First-principles data

| compound | space group | functional | remark | result |
|---|---|---|---|---|
| orthorhombic WMoRu2 | Pmmm | rev-vdW-DF2 | - | unit cell volume 58.57 Å³; number of formula units Z 1 |
| orthorhombic Y2Cu3Ga | Fmmm | r2SCAN | - | unit cell volume (48 atoms) 907.7 Å³; volume per atom 18.91 Å³ |
| trigonal Na2V2B2O7 | P-31c | PBE+U | - | unit cell volume 351.0 Å³; number of formula units Z 2; volume per atom 13.50 Å³ |
| orthorhombic BaSc2S4 | Cmcm | r2SCAN | - | unit cell volume (Z = 4) 639.8 Å³ |
| trigonal CdGeN2 | P3m1 | PBE | - | unit cell volume 55.83 Å³; number of atoms in the cell 4; volume per atom 13.96 Å³ |
| rhombohedral AuIrS2 | R-3m | optB88-vdW | - | unit cell volume (hexagonal axes, 12 atoms) 235.9 Å³ |
| cubic LaTiPt2 | Fm-3m | r2SCAN | not the ground state | unit cell volume (Z = 4) 328.3 Å³; volume per atom 20.52 Å³ |
| Ti2MoAu | P4/mmm | mBEEF | - | unit cell volume 63.88 Å³; number of formula units Z 1 |
| Mg6CdSn | P4/mmm | LDA | doubtful: the cell isn't fully relaxed | unit cell volume (8 atoms) 172.3 Å³; volume per atom 21.53 Å³ |
| orthorhombic BeCdSe2 | Pmn2_1 | r2SCAN | - | unit cell volume 178.2 Å³; number of atoms in the cell 8; volume per atom 22.28 Å³ |
| hexagonal Ti2CS | P6_3/mmc | r2SCAN | - | unit cell volume 99.68 Å³; number of formula units Z 2 |
| tetragonal AgYTe2 | P-42_1m | PBE | - | unit cell volume 239.7 Å³; number of formula units Z 2 |